Compound & Space group & Functional & Average distance from As to its 6 nearest neighbors [Å] & Average distance from P to its 6 nearest neighbors [Å] \\
\hline
monoclinic NbAsP & No. 8 & PBEsol & 2.672 & 2.644 \\